Calculations on ordered RhSn0.75Si0.25 [No. 6] with r2SCAN yield an interband imaginary permittivity ε″ at 3 eV of 11 and an interband imaginary permittivity ε″ at 5 eV of 10.
Calculations on the (101) surface of HfTiIr [I4mm] with r2SCAN yield a surface energy γ of 2.34 J m-2.
With r2SCAN, we obtain for CaFe4B4 [P42/n] a largest local moment of 1.82 Bohr magnetons, a saturation magnetization of 0.00 T, an abs(P(E_F)) of 0.00 % and an energy by which FM order is favored over the best competing order of -99 meV per magnetic atom.
With HSE06, we obtain for CeYZn2As2O2 [No. 99] a theoretical VBM–CBM gap of 1.58 eV.
With r2SCAN, we obtain for the (111) surface of PtCu3 [Pm-3m] a surface energy γ of 1.61 J m-2.
With HSE06, we obtain for wolframite-type manganese molybdate a net magnetization of 0.83 Bohr magnetons per atom.
With rev-vdW-DF2, we obtain for Sr2PtRh3 [R-3m] a formation energy from the elements of -0.45 eV per atom.
With r²SCAN+rVV10, we obtain for Ca3AsP2 [P-62m] an electron effective mass m* of 0.32 m_0.
With r2SCAN, we obtain for the calcium rhodium copper germanide CaRhCuGe2 [No. 119] a shear modulus of elasticity of 39.1 GPa, a Young's modulus of 104 GPa, a Poisson ratio of 0.32, a D_calc of 6.62 g/cm³, a hydrostatic bulk modulus of 97.7 GPa and an A^U of 0.42.
Calculations on holes in SrAl2Ge2 [P-3m1] with r²SCAN with spin–orbit coupling (remark: The undoped crystal's own electrons and holes change the coefficient by 10 μV/K or more up to 10²⁰ per cm³ at 300 K, up to 10²⁰ at 600 K and up to 10²⁰ at 900 K, and the second set's often at heavier doping and lower temperature too. Those values, of which some even have their sign reversed, hang on the overlap, and on giving electrons and holes the same relaxation time. r2SCAN can close a real gap. HSE06 gives these bands no gap) yield a Seebeck coefficient α for a doping density of 1e+18/cm³ at 600 K of -70 μV K⁻¹, a Seebeck coefficient α for a doping density of 1e+19/cm³ at 600 K of -67 μV K⁻¹, a Seebeck coefficient α for a doping density of 1e+20/cm³ at 600 K of -22 μV K⁻¹ and a Seebeck coefficient α for a doping density of 1e+21/cm³ at 600 K of 57 μV K⁻¹.
Calculations on Ce2NiO2Se2 [No. 115] with r2SCAN yield a Bader volume averaged over Ce sites of 17.5 Å³, a Bader volume averaged over Ni sites of 13.0 Å³, a Bader volume averaged over O sites of 11.9 Å³ and a Bader volume averaged over Se sites of 26.3 Å³.
With rVV10, we obtain for C3H5N9 [No. 2] (+2% biaxial strain in the (001) plane) an electron effective mass m* of 2.43 m_0.
Calculations on free holes in BaTiOF4 [No. 57] with r²SCAN with spin–orbit coupling yield a Seebeck coefficient α for a doping density of 1e+18/cm³ at 600 K of 750 μV K⁻¹, a Seebeck coefficient α for a doping density of 1e+19/cm³ at 600 K of 551 μV K⁻¹, a Seebeck coefficient α for a doping density of 1e+20/cm³ at 600 K of 352 μV K⁻¹ and a Seebeck coefficient α for a doping density of 1e+21/cm³ at 600 K of 150 μV K⁻¹.
Calculations on paramontroseite VO2 [Pnma] with r²SCAN+U yield a Bader volume averaged over V sites of 6.8 Å³ and a Bader volume averaged over O sites of 12.6 Å³.
Calculations on the Hf-Pd-Zn compound HfPd4Zn3 [No. 51] with r2SCAN yield a spectral reflectance R(λ) at 450 nm of 46 %, a spectral reflectance R(λ) at 550 nm of 44 %, a spectral reflectance R(λ) at 633 nm of 56 % and a spectral reflectance R(λ) at 650 nm of 57 %.
With HSE06, we obtain for B2 IrAl [No. 221] (+1.5% uniaxial strain along [001]) a theoretical VBM–CBM gap of 0.00 eV.
Calculations on the Na-Cd-Pb compound Na2CdPb [No. 216] with r2SCAN yield a DOS at E_F with SOC of 0.10 per eV per atom.
With HSE06, we obtain for N on Te's site in Sc3GaTe6 [Cmc21] (site 8b at 0.16 0.04 0.3) a transition level (+/-) above E_v of 0.33 eV and a transition level (+/-) below E_c of 0.72 eV.
Calculations on an aluminum-on-tellurium antisite in barium aluminum telluride BaAl2Te4 [No. 125] (in the growth that favours it most) with r²SCAN+rVV10 with HSE06 band edges (remark: further charges may be stable) yield a ΔE_f(q = +1) with the Fermi energy at the VBM of 1.75 eV, a ΔE_f(q = 0) with the Fermi energy at the VBM of 3.07 eV, a ΔE_f(q = -1) with the Fermi energy at the VBM of 5.01 eV and a ΔE_f(q = -2) with the Fermi energy at the VBM of 7.28 eV.
With r2SCAN, we obtain for ordered Sr0.25Ca0.75O [No. 221] a formation energy from the elements of -3.11 eV per atom.
With r2SCAN, we obtain for the Ta-V-Ir compound TaVIr2 [No. 123] a maximum sphere-projected spin moment of 1.39 Bohr magnetons.
With r2SCAN, we obtain for the yttrium tantalum aluminum carbide Y2Ta4Al3C3 [No. 15] a saturation magnetization of 0.045 T and a P(E_F) of 0.0 %.
With r²SCAN+rVV10, we obtain for NH4NaPO3F·H2O [No. 7] a dE_g/dP of 130 meV/GPa, a theoretical volume deformation potential of the band gap a_V of -4.65 eV, a theoretical derivative of the smallest direct gap with respect to ln V of -4.65 eV and a hydrostatic bulk modulus of 35.8 GPa.
Calculations on K2RuW3O12 [R-3m] with r2SCAN yield a m_e* (∥ ab) of 2.7 m_0 and an electron effective mass m_e* along the c direction of 1.1 m_0.